First-principles data

1. strontium tin ruthenium oxide Sr4SnRu3O12 (space group P21/c): r2SCAN magnetic moment per formula unit 6.0 μB
2. F6HLu2Na (space group P3): HSE06 magnetic moment per formula unit 0.00 μB
3. Zr6PtPb2 intermetallic (space group P-62m): r2SCAN magnetic moment per formula unit 0.00 μB
4. L12 Fe3Pt (space group Pm-3m): r2SCAN magnetic moment per formula unit 9.15 μB
5. antiperovskite Fe4N: r²SCAN+rVV10 magnetic moment per formula unit 10.87 μB
6. strontium lanthanum niobium oxide SrLaNb2O8 (space group I-4): r2SCAN magnetic moment per formula unit 1.00 μB
7. magnesium zinc telluride Mg3ZnTe4 (space group I-42m): HSE06 magnetic moment per formula unit 0.00 μB
8. LiHgInPb (space group Pmm2): r2SCAN magnetic moment per formula unit 0.00 μB
9. Zr3Be5Zn intermetallic (space group P-6m2): r2SCAN magnetic moment per formula unit 0.00 μB
10. C16 Zr2Ni (space group I4/mcm): r²SCAN-L magnetic moment per formula unit 0.00 μB
11. Ta2VO6 (space group P-31m): PBEsol (remark: other calculations of this phase find no net moment) magnetic moment per formula unit 3.00 μB
12. Ge2MoO6 (space group P21/c): r²SCAN+U (remark: the magnetic order is undecided) magnetic moment per formula unit 2.00 μB
13. LuIr2 (space group Fd-3m): r2SCAN magnetic moment per formula unit 0.00 μB
14. mitrofanovite Pt3Te4: rev-vdW-DF2 magnetic moment per formula unit 0.00 μB
15. UCuSn intermetallic (space group P63/mmc): PBEsol (remark: other calculations of this phase find no net moment) magnetic moment per formula unit 2.48 μB
16. AlBCu2Te4 (space group I-4): r2SCAN magnetic moment per formula unit 0.00 μB
17. GdScRh2 intermetallic (space group P4/mmm): PBE magnetic moment per formula unit 0.00 μB
18. SrErGa intermetallic (space group Pnma): r2SCAN (remark: 4f moments left out) magnetic moment per formula unit 0.00 μB
19. AsSc2Se (space group R-3m): r²SCAN+rVV10 magnetic moment per formula unit 0.00 μB
20. BCo3N3 (space group P4/mmm): PBEsol (remark: not the ground state) magnetic moment per formula unit 1.42 μB
21. CaFeBO4 (space group Ccc2): PBE+U magnetic moment per formula unit 0.00 μB
22. Os2TaAl intermetallic (space group Fm-3m): r2SCAN magnetic moment per formula unit 0.00 μB
23. potassium boride KB6 (space group Pm-3m): r2SCAN magnetic moment per formula unit 0.00 μB
24. FeCoNi5 intermetallic (space group R3m): optPBE-vdW (remark: another spin order may be lower) magnetic moment per formula unit 7.15 μB